Simulation summary

Tl3Bi2CrTe6 [C2/m] | r²SCAN+rVV10 | energy of formation: -0.35 eV per atom
KBaP [F-43m] | DFT (r2SCAN) | energy of formation: -0.88 eV per atom
Ba4PdSeBr2 [P2/m] | r²SCAN+rVV10 | energy of formation: -1.68 eV per atom
Sc5Bi4Te [Immm] | GAM | energy of formation: -0.23 eV per atom
IrPd2NiSi4 [Pm] | SevenNet-l3i5 (machine-learned potential) | energy of formation: -0.56 eV per atom
ordered PbS0.625Se0.375 [C2/m], ordered C2/m structure with 38% unlike-atom pairs | DFT (r2SCAN) | energy of formation: -0.67 eV per atom
Ce2HoYN4 [P2/m] | DFT (r2SCAN) | energy of formation: -1.83 eV per atom
FrSnSe3 [P-1] | r²SCAN+rVV10 | energy of formation: -0.80 eV per atom
Pt5Zn [Cmmm] | DFT (r2SCAN) | energy of formation: -0.27 eV per atom
iron aluminate spinel | DFT (r2SCAN) | energy of formation: -2.74 eV per atom [experiment: formation enthalpy -1950.5 kJ/mol (hercynite, 298 K)]
Li2Sr2Ge3 [Cmcm] | DFT (r2SCAN) | energy of formation: -0.57 eV per atom
AgSbS2 [Fd-3m] | DFT (r2SCAN) | energy of formation: -0.19 eV per atom [experiment: AgSbS2 (phase not stated): formation enthalpy -103 kJ/mol, or -0.267 eV/atom (298 K, EMF)]
TiNbIr2SiGe [P-6m2], 2/2 SL | PET-OMat-S (machine-learned potential) (remark: doubtful: the cell's symmetry or starting geometry may have kept it from a lower structure) | energy of formation: -0.71 eV per atom
CdAl4P4S [I-4] | DFT (r2SCAN) | energy of formation: -0.71 eV per atom
Ru2Al3 [P-3m1] | r²SCAN+D3(BJ) | energy of formation: -0.48 eV per atom
LiTl2In3F12 [P21/c] | r²SCAN+rVV10 | energy of formation: -2.70 eV per atom